r²SCAN predicts that orthorhombic aluminum titanium vanadium sulfide (AlTi₂V₂S₈) (space group Imm2) has a number of 3p electrons per aluminum atom in filled states of 1.6, a number of 3d electrons per titanium atom in filled states of 2.6, a titanium 3d band centre (filled states only, valence band top at zero) of -3.26 eV, a number of 3d electrons per vanadium atom in filled states of 3.7, a vanadium 3d band centre (filled states only, valence band top at zero) of -2.01 eV and a number of 3p electrons per sulfur atom in filled states of 4.6. r2SCAN+U predicts that monoclinic Li2 Ni3 O8 Te1 (space group C2/m) has a number of 3d electrons per nickel atom in filled states of 8.1, a nickel 3d band centre (filled states only, valence band top at zero) of -3.46 eV, a number of 5s electrons per tellurium atom in filled states of 0.7, a tellurium 5s band centre (filled states only, valence band top at zero) of -10.31 eV, a number of 5p electrons per tellurium atom in filled states of 1.2 and a tellurium 5p band centre (filled states only, valence band top at zero) of -6.48 eV.